non-crystalline SiO$_2$-Li$_2$O-SrO (molar ratio 57.1:14.3:28.6) by r²SCAN+rVV10 (remark: a learned potential made the glass) -> density 3.106 g cm⁻³, Young's modulus E 67.734 GPa, avg. CN of cations 4.729, bond length (mean) 2.060 Å, E$_{form}$ -3.009 eV atom⁻¹
amorphous Ge21S61Te18 by r²SCAN+rVV10 (remark: a learned potential made the glass) -> density 3.27 g cm⁻³
FeCrB$_4$ (space group P6/mmm) by DFT (PBEsol) -> density 5.730 g cm⁻³, average distance from each atom to its closest neighbor 1.878 Å, unit-cell edge length a 2.985 Å, c-axis length 11.35 Å, mean distance d$_{avg}$ of the 12 nearest atoms from the Fe site 2.202 Å
AlTiZr (space group P6$_3$/mmc) by DFT (r2SCAN) -> density 4.96 g cm⁻³, ΔE vs. competing phases 35 meV atom⁻¹, atomization energy per atom 5.02 eV atom⁻¹, density of states at the Fermi level 0.93 per eV per atom
Ca3LaIr (space group Cmcm) by DFT (r2SCAN) -> density 4.21 g cm⁻³, ΔE vs. competing phases 53 meV atom⁻¹, atomization energy per atom 3.76 eV atom⁻¹, density of states at the Fermi level 0.87 per eV per atom
Al$_8$Co$_2$Fe (space group Immm) by DFT (r2SCAN) -> density 4.33 g cm⁻³, ΔE vs. competing phases 61 meV atom⁻¹, atomization energy per atom 4.18 eV atom⁻¹, density of states at the Fermi level 0.19 per eV per atom
amorphous Co74P18Zr8 by DFT (r2SCAN) (remark: a learned potential made the glass) -> density 8.00 g cm⁻³
In$_3$Na$_2$BrCl$_4$ (space group C2/m) by DFT (r2SCAN) -> density 3.553 g cm⁻³, average distance from each atom to its closest neighbor 2.880 Å, unit cell dimension b 4.244 Å, c-axis length 11.14 Å, lattice angle β of the conventional cell 119.9 °, average distance between Br and its 6 nearest neighbours 3.093 Å
non-crystalline Ni$_{72}$N$_{28}$ by DFT (r2SCAN) (remark: a learned potential made the glass) -> density 7.509 g cm⁻³, average coordination number Z 9.84, bond length (mean) 2.368 Å, E$_{form}$ 0.149 eV atom⁻¹
non-crystalline HfO$_2$-TiO$_2$-Ta$_2$O$_5$ (molar ratio 86.6:10.3:3.1) by r²SCAN+rVV10 (remark: a learned potential made the glass) -> density 8.769 g cm⁻³, Young's modulus E 136.090 GPa, avg. CN of cations 6.258, bond length (mean) 2.082 Å, E$_{form}$ -3.640 eV atom⁻¹
Rh$_4$O$_3$ (space group P-4m2) by DFT (r2SCAN) -> density 9.38 g cm⁻³, ΔE vs. competing phases 86 meV atom⁻¹, atomization energy per atom 4.88 eV atom⁻¹, density of states at the Fermi level 0.74 per eV per atom
Sr$_2$Co$_{0.5}$Ca$_{0.5}$WO$_6$ (space group P-1), random alloy by r²SCAN+U -> density 6.35 g cm⁻³, volume expansion relative to Vegard's rule 0.1 %
Ti$_9$GeAs$_8$ (space group P-6m2) by r²SCAN+rVV10 -> density 5.81 g cm⁻³, ΔE vs. competing phases 24 meV atom⁻¹, atomization energy per atom 5.06 eV atom⁻¹, density of states at the Fermi level 0.72 per eV per atom
VTiAgO$_5$ (space group Pmn2$_1$) by DFT (r2SCAN) -> density 4.71 g cm⁻³, ΔE vs. competing phases 58 meV atom⁻¹, atomization energy per atom 5.65 eV atom⁻¹
Ga$_5$InN$_6$ (space group Pmc2$_1$) by DFT (r2SCAN) -> density 6.31 g cm⁻³, atomization energy per atom 4.31 eV atom⁻¹
Fe2Co2Al7 (space group R-3m) by DFT (r2SCAN) -> density 4.24 g cm⁻³, ΔE vs. competing phases 229 meV atom⁻¹, atomization energy per atom 4.12 eV atom⁻¹, density of states at the Fermi level 0.50 per eV per atom
GaAu$_2$Sb (space group P-6m2) by DFT (r2SCAN) -> density 11.34 g cm⁻³, ΔE vs. competing phases 63 meV atom⁻¹, atomization energy per atom 3.13 eV atom⁻¹, density of states at the Fermi level 0.33 per eV per atom
non-crystalline Ta$_2$O$_5$-ZrO$_2$ (molar ratio 60:40) by r²SCAN+rVV10 (remark: a learned potential made the glass) -> density 7.118 g cm⁻³, Young's modulus E 93.500 GPa, avg. CN of cations 5.847, bond length (mean) 2.008 Å, E$_{form}$ -3.158 eV atom⁻¹
γ-Ni$_3$Mo by DFT (r2SCAN) -> density 9.80 g cm⁻³, ΔE vs. competing phases -16 meV atom⁻¹, atomization energy per atom 4.93 eV atom⁻¹, density of states at the Fermi level 0.76 per eV per atom
Ba$_3$Ge$_2$S$_2$ (space group P2/c) by DFT (r2SCAN) -> density 4.30 g cm⁻³, ΔE vs. competing phases 122 meV atom⁻¹, atomization energy per atom 4.36 eV atom⁻¹
Br₆IrMn (space group R3̄) by DFT (r2SCAN) -> density 5.859 g cm⁻³, average distance from each atom to its closest neighbor 2.511 Å, unit-cell edge length a 6.412 Å, c-axis length 17.35 Å, mean distance d$_{avg}$ of the 6 nearest atoms from the Ir site 2.490 Å
Os$_2$LaNa$_3$Si$_2$O$_{12}$ (space group Pn-3) by hybrid DFT (HSE06) -> density 6.88 g cm⁻³, ΔE vs. competing phases 148 meV atom⁻¹
non-crystalline HfO$_2$-Nb$_2$O$_5$-La$_2$O$_3$-BaO (molar ratio 60.8:13.9:12.7:12.7) by r²SCAN+rVV10 (remark: a learned potential made the glass) -> density 7.11 g cm⁻³
thortveitite-type cadmium pyroarsenate by DFT (r2SCAN) -> density 5.34 g cm⁻³, ΔE vs. competing phases 7 meV atom⁻¹, atomization energy per atom 3.94 eV atom⁻¹